DFT results

formula; space group; method; result
HfRhPt2; P4/mmm; r²SCAN; "plasma frequency 4.60 eV; Fermi-surface rms average of vF 4.19 ×10⁵ m/s; electrical resistivity times electron MFP 11.1 ×10⁻¹⁶ Ω m²; min. plasma freq. 4.53 eV; largest intraband plasma frequency 4.74 eV; best-axis ρλ 10.0 ×10⁻¹⁶ Ω m²"
alpha-Ta5Si3; I4/mcm; r²SCAN; "plasma frequency 2.50 eV; Fermi-surface rms average of vF 3.04 ×10⁵ m/s; electrical resistivity times electron MFP 26.7 ×10⁻¹⁶ Ω m²; min. plasma freq. 2.33 eV; largest intraband plasma frequency 2.81 eV; best-axis ρλ 24.1 ×10⁻¹⁶ Ω m²"
Zr3TiPd2; P4mm; r²SCAN; "plasma frequency 4.14 eV; Fermi-surface rms average of vF 4.34 ×10⁵ m/s; electrical resistivity times electron MFP 13.2 ×10⁻¹⁶ Ω m²; min. plasma freq. 3.61 eV; largest intraband plasma frequency 4.38 eV; best-axis ρλ 11.9 ×10⁻¹⁶ Ω m²"
CaGaGe; Pnma; r²SCAN; "plasma frequency 3.60 eV; Fermi-surface rms average of vF 6.21 ×10⁵ m/s; electrical resistivity times electron MFP 26.1 ×10⁻¹⁶ Ω m²; min. plasma freq. 2.30 eV; largest intraband plasma frequency 4.38 eV; best-axis ρλ 19.2 ×10⁻¹⁶ Ω m²"
HfTi4Fe5; P4/mmm; r²SCAN; "plasma frequency 3.35 eV; Fermi-surface rms average of vF 5.55 ×10⁵ m/s; electrical resistivity times electron MFP 25.2 ×10⁻¹⁶ Ω m²; min. plasma freq. 3.25 eV; largest intraband plasma frequency 3.40 eV; best-axis ρλ 24.7 ×10⁻¹⁶ Ω m²"
Ag6Ga; R-3m; r²SCAN; "plasma frequency 7.76 eV; Fermi-surface rms average of vF 11.8 ×10⁵ m/s; electrical resistivity times electron MFP 9.90 ×10⁻¹⁶ Ω m²; min. plasma freq. 7.43 eV; largest intraband plasma frequency 7.92 eV; best-axis ρλ 9.48 ×10⁻¹⁶ Ω m²"
CeAc4N5; I4; r²SCAN; "plasma frequency 0.96 eV; Fermi-surface rms average of vF 1.19 ×10⁵ m/s; electrical resistivity times electron MFP 114 ×10⁻¹⁶ Ω m²; min. plasma freq. 0.62 eV; largest intraband plasma frequency 1.09 eV; best-axis ρλ 105 ×10⁻¹⁶ Ω m²"
Y2Pt2In; Cmmm; r²SCAN; "plasma frequency 4.19 eV; Fermi-surface rms average of vF 5.64 ×10⁵ m/s; electrical resistivity times electron MFP 17.0 ×10⁻¹⁶ Ω m²; min. plasma freq. 3.22 eV; largest intraband plasma frequency 5.02 eV; best-axis ρλ 12.5 ×10⁻¹⁶ Ω m²"
Zr2Zn3Al; Pmm2; r²SCAN; "plasma frequency 3.56 eV; Fermi-surface rms average of vF 4.24 ×10⁵ m/s; electrical resistivity times electron MFP 16.9 ×10⁻¹⁶ Ω m²; min. plasma freq. 3.08 eV; largest intraband plasma frequency 4.34 eV; best-axis ρλ 11.5 ×10⁻¹⁶ Ω m²"
Sc2CoZnC; P4/mmm; r²SCAN; "plasma frequency 3.24 eV; Fermi-surface rms average of vF 3.61 ×10⁵ m/s; electrical resistivity times electron MFP 17.7 ×10⁻¹⁶ Ω m²; min. plasma freq. 3.01 eV; largest intraband plasma frequency 3.35 eV; best-axis ρλ 16.7 ×10⁻¹⁶ Ω m²"
TiCu3Zn4; P4/mmm; r²SCAN; "plasma frequency 4.27 eV; Fermi-surface rms average of vF 5.13 ×10⁵ m/s; electrical resistivity times electron MFP 15.7 ×10⁻¹⁶ Ω m²; min. plasma freq. 2.63 eV; largest intraband plasma frequency 4.89 eV; best-axis ρλ 12.4 ×10⁻¹⁶ Ω m²"
D03 Ta3W; -; r²SCAN; "plasma frequency 8.36 eV; Fermi-surface rms average of vF 6.93 ×10⁵ m/s; electrical resistivity times electron MFP 5.09 ×10⁻¹⁶ Ω m²"
Ca2RuIr3Ga4; P-4m2; r²SCAN; "plasma frequency 3.64 eV; Fermi-surface rms average of vF 4.52 ×10⁵ m/s; electrical resistivity times electron MFP 17.4 ×10⁻¹⁶ Ω m²; min. plasma freq. 1.97 eV; largest intraband plasma frequency 4.24 eV; best-axis ρλ 12.9 ×10⁻¹⁶ Ω m²"
Sc2MnFeGe2C; Cm; r²SCAN; "plasma frequency 2.02 eV; Fermi-surface rms average of vF 2.47 ×10⁵ m/s; electrical resistivity times electron MFP 31.1 ×10⁻¹⁶ Ω m²; min. plasma freq. 1.53 eV; largest intraband plasma frequency 2.57 eV; best-axis ρλ 19.9 ×10⁻¹⁶ Ω m²"
Y4Ta2Si3C3; C2/c; r²SCAN; "plasma frequency 2.58 eV; Fermi-surface rms average of vF 3.46 ×10⁵ m/s; electrical resistivity times electron MFP 26.9 ×10⁻¹⁶ Ω m²; min. plasma freq. 1.38 eV; largest intraband plasma frequency 3.19 eV; best-axis ρλ 18.1 ×10⁻¹⁶ Ω m²"
Ti6InAl; P-6m2; r²SCAN; "plasma frequency 1.60 eV; Fermi-surface rms average of vF 2.02 ×10⁵ m/s; electrical resistivity times electron MFP 42.6 ×10⁻¹⁶ Ω m²; min. plasma freq. 1.52 eV; largest intraband plasma frequency 1.76 eV; best-axis ρλ 36.2 ×10⁻¹⁶ Ω m²"
ScTi2Ir3; P4/mmm; r²SCAN; "plasma frequency 3.87 eV; Fermi-surface rms average of vF 3.59 ×10⁵ m/s; electrical resistivity times electron MFP 13.6 ×10⁻¹⁶ Ω m²; min. plasma freq. 3.46 eV; largest intraband plasma frequency 4.59 eV; best-axis ρλ 9.56 ×10⁻¹⁶ Ω m²"
CuMgO2; Cmmm; r²SCAN+U; "plasma frequency 0.88 eV; Fermi-surface rms average of vF 1.11 ×10⁵ m/s; electrical resistivity times electron MFP 87.4 ×10⁻¹⁶ Ω m²; min. plasma freq. 0.21 eV; largest intraband plasma frequency 1.18 eV; best-axis ρλ 48.5 ×10⁻¹⁶ Ω m²"
MnCu6Ga; P-6m2; r²SCAN; "plasma frequency 4.12 eV; Fermi-surface rms average of vF 5.14 ×10⁵ m/s; electrical resistivity times electron MFP 16.4 ×10⁻¹⁶ Ω m²; min. plasma freq. 3.82 eV; largest intraband plasma frequency 4.26 eV; best-axis ρλ 15.8 ×10⁻¹⁶ Ω m²"
La5Mg4Al4; I4/m; r²SCAN; "plasma frequency 2.24 eV; Fermi-surface rms average of vF 2.78 ×10⁵ m/s; electrical resistivity times electron MFP 30.3 ×10⁻¹⁶ Ω m²; min. plasma freq. 2.16 eV; largest intraband plasma frequency 2.41 eV; best-axis ρλ 26.4 ×10⁻¹⁶ Ω m²"
CoPd2S4; Imma; r²SCAN; "plasma frequency 2.75 eV; Fermi-surface rms average of vF 3.21 ×10⁵ m/s; electrical resistivity times electron MFP 21.9 ×10⁻¹⁶ Ω m²; min. plasma freq. 2.55 eV; largest intraband plasma frequency 2.95 eV; best-axis ρλ 20.0 ×10⁻¹⁶ Ω m²"
CaScPt2Al; I-4m2; r²SCAN; "plasma frequency 4.12 eV; Fermi-surface rms average of vF 5.27 ×10⁵ m/s; electrical resistivity times electron MFP 16.1 ×10⁻¹⁶ Ω m²; min. plasma freq. 4.11 eV; largest intraband plasma frequency 4.12 eV; best-axis ρλ 16.0 ×10⁻¹⁶ Ω m²"
AgZn; Cm; r²SCAN; "plasma frequency 7.55 eV; Fermi-surface rms average of vF 12.4 ×10⁵ m/s; electrical resistivity times electron MFP 11.0 ×10⁻¹⁶ Ω m²; min. plasma freq. 6.80 eV; largest intraband plasma frequency 8.33 eV; best-axis ρλ 9.09 ×10⁻¹⁶ Ω m²"
ZrNbHgC; P-3m1; r²SCAN; "plasma frequency 3.85 eV; Fermi-surface rms average of vF 5.30 ×10⁵ m/s; electrical resistivity times electron MFP 18.2 ×10⁻¹⁶ Ω m²; min. plasma freq. 2.17 eV; largest intraband plasma frequency 4.46 eV; best-axis ρλ 13.7 ×10⁻¹⁶ Ω m²"